DFT results

Task: estimate the DFT-r2SCAN result for Y2Ir2Ga3 (C2/m).
Answer: average QTAIM atomic volume of Y 15.3 Å³, average QTAIM atomic volume of Ir 25.3 Å³ and average QTAIM atomic volume of Ga 16.9 Å³

Q: What does DFT-PBEsol give for Cd4Hg3S6Se (R3m)?
A: The lowest zone-center optical phonon frequency (negative if imaginary) is 16.39 cm-1.